Ziman's formula (on r2SCAN's electron-phonon coupling, with PBEsol's spin-orbit correction) predicts that hexagonal HfPtAl intermetallic (P-62m) has a temperature coefficient of the phonon-limited resistivity at room temperature of 0.355 % per K.

Ziman's formula (on r2SCAN's electron-phonon coupling, with PBEsol's spin-orbit correction) gives hexagonal calcium hafnium boride (CaHf3B8) (P6/mmm) (spin-orbit: if heavy) a temperature coefficient of the phonon-limited resistivity at room temperature of 0.529 % per K.

Ziman's formula (on r2SCAN's electron-phonon coupling, with PBEsol's spin-orbit correction) gives HfAl4C4 (P-3m1) a temperature coefficient of the phonon-limited resistivity at room temperature of 0.466 % per K.